DFT results

Task: estimate the HSE06 result for AlMo in Cmcm.
Answer: density of states within about 0.2 eV of the Fermi energy 0.570 states/eV per atom and avg. Fermi velocity v$_F$ 4.191 10⁵ m/s

Task: estimate the v2-sregTM result for Pt$_3$CoY$_2$Si$_4$ in P$\bar{4}$m2.
Answer: density of states within about 0.2 eV of the Fermi energy 0.425 states/eV per atom, DOS spin polarization near E$_F$ 9.85 % and maximum spin magnetic moment on a single atom 0.935 Bohr magnetons

Task: estimate the r²SCAN result for BiSc$_4$S$_3$ in I4/mmm (uniaxial [110] strain of +1%).
Answer: density of states within about 0.2 eV of the Fermi energy 0.476 states/eV per atom, elastic strain energy 0.599 meV atom⁻¹ and σ$_{uniaxial}$ (tensile > 0) 1.011 GPa

Q: What does HSE06 give for Cd$_2$PtY$_3$ in P$\bar{3}$m1?
A: The density of states within about 0.2 eV of the Fermi energy is 0.457 states/eV per atom.

Task: estimate the vdW-DF2 result for Fe$_3$VTa$_2$ in R$\bar{3}$m (+1.5% isotropic strain within the (0001) plane).
Answer: density of states within about 0.2 eV of the Fermi energy 1.202 states/eV per atom, DOS spin polarization near E$_F$ -1.40 %, maximum spin magnetic moment on a single atom 0.880 Bohr magnetons, elastic strain energy 6.204 meV atom⁻¹ and average in-plane stress (tensile positive) 4.769 GPa

Task: estimate the BEEF-vdW result for ScTiP2 in R-3m.
Answer: density of states within about 0.2 eV of the Fermi energy 0.543 states/eV per atom and avg. Fermi velocity v$_F$ 4.113 10⁵ m/s

Q: What does HISS give for Ni$_6$SiSb in P4/mmm?
A: The density of states within about 0.2 eV of the Fermi energy is 0.272 states/eV per atom, the shear modulus (VRH average) is 87.01 GPa, the Young's modulus (Voigt–Reuss–Hill average) is 230.7 GPa, the C$_{11}$ is 314.8 GPa, the C$_{12}$ is 167.0 GPa and the C$_{13}$ is 177.8 GPa.

Task: estimate the LDA result for a (001) film of NiSi (about 8 Å thick, with Pt for the outermost Ni).
Answer: density of states within about 0.2 eV of the Fermi energy 0.378 states/eV per atom

Task: estimate the LDA result for CoPd$_2$Y$_2$ in Immm (pressure: 15 GPa).
Answer: density of states within about 0.2 eV of the Fermi energy 0.857 states/eV per atom

Task: estimate the HLE17 result for GaNi$_6$Ti in P4/mmm (sheared by +5.4% between the [100] and [001] axes).
Answer: density of states within about 0.2 eV of the Fermi energy 0.559 states/eV per atom

Task: estimate the MS0 result for LaLuO$_2$ in R$\bar{3}$m.
Answer: density of states within about 0.2 eV of the Fermi energy 0.184 states/eV per atom

Task: estimate the HSE06 result for Ag$_3$YP in P4mm.
Answer: density of states within about 0.2 eV of the Fermi energy 0.326 states/eV per atom

Q: What does r²SCAN give for the AlAuSr$_2$ (11$\bar{2}$0) surface in R3m (4.5-Å-thick slab) (remark: doubtful)?
A: The density of states within about 0.2 eV of the Fermi energy is 0.915 states/eV per atom.

Q: What does r2SCAN+rVV10 give for the Al$_5$Fe (001) surface in Pmma (6.9-Å-thick slab)?
A: The density of states within about 0.2 eV of the Fermi energy is 0.490 states/eV per atom.

Q: What does EV93 give for NbMnO$_3$ in R$\bar{3}$?
A: The density of states within about 0.2 eV of the Fermi energy is 0.282 states/eV per atom, the DOS spin polarization near E$_F$ is -99.52 % and the maximum spin magnetic moment on a single atom is 4.294 Bohr magnetons.

Task: estimate the SOGGA result for Sb$_6$TeSe$_3$ in Pm (+2.4% isotropic strain within the (100) plane).
Answer: density of states within about 0.2 eV of the Fermi energy 0.399 states/eV per atom, elastic strain energy 6.847 meV atom⁻¹ and average in-plane stress (tensile positive) 1.835 GPa

Task: estimate the SCAN result for TaN in P-62m (+3.6% shear strain between [1-100] and [11-20]).
Answer: density of states within about 0.2 eV of the Fermi energy 0.094 states/eV per atom

Task: estimate the HSE06 result for Y$_5$CSe$_4$ in I4/m.
Answer: density of states within about 0.2 eV of the Fermi energy 0.390 states/eV per atom

Task: estimate the LDA result for AlLa$_3$O in Pm$\bar{3}$m.
Answer: density of states within about 0.2 eV of the Fermi energy 0.655 states/eV per atom

Q: What does MS-PBEl give for Ti3C2N in I4/mmm?
A: The density of states within about 0.2 eV of the Fermi energy is 0.247 states/eV per atom.

Task: estimate the HSE06 result for SnLa$_4$Mg$_3$ in R$\bar{3}$m.
Answer: density of states within about 0.2 eV of the Fermi energy 0.700 states/eV per atom

Task: estimate the PBEsol result for the Sn$_2$Au$_2$PdSb$_2$ (110) surface in C2/m (3.9-Å-thick slab).
Answer: density of states within about 0.2 eV of the Fermi energy 0.283 states/eV per atom

Q: What does PBEsol give for PdNbGe in P$\bar{6}$m2?
A: The density of states within about 0.2 eV of the Fermi energy is 0.706 states/eV per atom, the free-carrier plasma energy averaged over all directions is 4.267 eV, the unscreened plasma energy in the basal plane is 4.114 eV, the bare c-axis plasma frequency ω$_p$,c is 4.557 eV, the direction-averaged ρλ is 11.16 10⁻¹⁶ Ω m² and the in-plane ρ$_0$ × λ (⊥ c) is 12.25 10⁻¹⁶ Ω m².

Q: What does r²SCAN give for SrMgNi2Si2 in P-3m1?
A: The density of states within about 0.2 eV of the Fermi energy is 0.428 states/eV per atom.